First-principles data

Q: What does DSH give for Sc substituting for Ta (site 1 of 2) in SrTa4O11 (P6322) (1 in 8)?
A: The calculated widest gap near the Fermi level is 4.410 eV, the calculated gap between filled and empty levels is 1.482 eV, the net spin moment of the cell is 2 μB and the largest spin moment on one atom is 0.602 μB.

Q: What does r²SCAN+rVV10 give for C10H16O4S2 (P-1)?
A: The mean Bader charge (C) is 0.37 e, the mean Bader charge (H) is 0.06 e, the mean Bader charge (O) is -1.19 e and the mean Bader charge (S) is 0.03 e.

Q: What does r²SCAN+rVV10 give for CdSe (P63mc)?
A: The bulk over shear modulus is 3.78, the longitudinal sound speed is 3.61 km/s, the transverse sound speed is 1.60 km/s, the mean sound speed is 1.80 km/s, the Debye temperature is 176 K and the minimum lattice thermal conductivity is 0.41 W/(m K).
In experiments on CdSe (hexagonal, class 6mm, P63mc), the transverse speed of sound is 1540 m/s (piezoelectrically stiffened shear mode v4D). In experiments on CdSe (wurtzite, P63mc), the Debye temperature is 230 K (80 K).

Task: estimate the r²SCAN+rVV10 result for GeNbTe (P4/nmm).
Answer: density 7.41 g/cm³, energy above competing phases 59 meV/atom, cohesive energy 4.88 eV/atom and states at Fermi level 0.48 per eV per atom